Computed values

When ordered ZrNBr0.25Cl0.25I0.5 (Aem2) is calculated with SOGGA (remark: doubtful: it includes the strain energy of another functional's geometry), the ΔE vs. Fmm2 order is -8.653 meV atom⁻¹.